Within PBEsol+DMFT at 600 K, paramagnetic, ZnNi2O4 (I4_1/amd) (double counting: following, bands: pbesol, kelvin: 600) is found to have a PM-phase electronic gap within DMFT of 0.0 eV, a largest PM-state long-lived site magnetic moment along one axis calculated with DMFT of 0.99 μB and a maximum instantaneous local moment along a single axis (DMFT) of 1.38 μB. Mg4VO5 (R-3m) (double counting: following, bands: r2scan, kelvin: 600) was studied in r2SCAN+DMFT at 600 K, paramagnetic, where its PM-phase electronic gap within DMFT equals 3.31 eV, its largest PM-state long-lived site magnetic moment along one axis calculated with DMFT equals 2.89 μB and its maximum instantaneous local moment along a single axis (DMFT) equals 2.96 μB.